Compound, Space group, Functional, Remark, ΔE_f [eV/atom]
Ni5Rh2Pd2, "P-1, #2", r²SCAN, -, 0.04
AgVS2, "P-6m2, #187", r²SCAN, -, -0.81
MgZn4O5, Cmc21, r²SCAN, -, -1.88
RbCeCuSe3, Cmcm, r²SCAN+rVV10, -, -1.47
Ru2HfSi, "Fm-3m, #225", r²SCAN, -, -0.84
Zr2VB4, "Immm, #71", SCAN, doubtful: it includes the strain energy of another functional's geometry, -0.69
ordoñezite (ZnSb2O6), -, PBE0, -, -1.46
Sc4Rh8Zn2AlGa, I4/mmm, r²SCAN, -, -0.97
Ga3CrTe6, "C2/m, #12", r²SCAN+rVV10, -, -0.39
Zr2AgB3, R-3m, r²SCAN, -, -0.77
MgZnTl2F6, "Fm-3m, #225", LAK, doubtful: it includes the strain energy of another functional's geometry, -2.88
Li2LaNpO2Se2, "P4mm, #99", r²SCAN, -, -2.55
CaZn2N2, "P-3m1, #164", rVV10, -, -0.47
Fe2Pt3, "Fdd2, #43", PBEsol, -, -0.10
TiAu4Al, Cmmm, r²SCAN, -, -0.43
Zr3Mn2In, "P4/mmm, #123", r²SCAN, -, -0.15